Formula; Symmetry; Functional; Width of hyperbolic range [eV]; Mean interband ε2 from 800 to 2500 nm
HfRh2Si2; I4/mmm; r2SCAN; 0.00; 25